First-principles data

formula & symmetry & system & theory & remark & result \\
\hline
orthorhombic Al3Co2La5 & Cmcm, No. 63 & - & r2SCAN & - & interband imaginary permittivity ε″ at 3 eV 12; interband imaginary permittivity ε″ at 5 eV 5.4 \\
LaAgSnSe3 & P21/m & - & r2SCAN+rVV10 & - & Ag rms displacement from equilibrium along a, ⟨u_a²⟩^(1/2), at 298 K 0.165 Å; rms displacement of Ag along the b axis at 298 K 0.143 Å; u_rms of Ag along c at 298 K 0.123 Å; La rms displacement from equilibrium along a, ⟨u_a²⟩^(1/2), at 298 K 0.102 Å; rms displacement of La along the b axis at 298 K 0.083 Å; u_rms of La along c at 298 K 0.102 Å \\
monoclinic AuMnTiP & Pm, No. 6 & - & r2SCAN+rVV10 & - & volume per atom 15.9 Å^3/atom \\
tetragonal AgW2Ta2 & I4/mmm, No. 139 & - & PBEsol & - & formation energy per atom 0.22 eV per atom \\
rhombohedral Ru3Mn3V2 & R3m, No. 160 & - & r2SCAN & - & DOS at the Fermi level 0.57 per eV per atom \\
YBO2Se & Cmc21 & (100) surface, ending in YBO2Se over YBO2Se, from the bulk band edges & HSE06 & - & surface electron affinity 2.08 eV \\
hexagonal Ti10Si3Sb3 & P-62m, No. 189 & - & r2SCAN & - & titanium 3d occupation number per atom 3.0; titanium 3d band centre (filled states only, Fermi level at zero) -1.71 eV; silicon 3p occupation number per atom 3.2; silicon 3p band centre (filled states only, Fermi level at zero) -3.17 eV; antimony 5s occupation number per atom 1.5; antimony 5s band centre (filled states only, Fermi level at zero) -10.79 eV \\
tetragonal Al3MoNbTi3 & P4mm, No. 99 & - & SevenNet-l3i5 (machine-learned potential) & doubtful: it relaxed to a cell whose proportions differ from the given one's by over 8% & G_Hill 34.79 GPa; E_VRH 96.06 GPa; C11 149.6 GPa; C12 124.8 GPa; C13 121.9 GPa; C33 172.7 GPa \\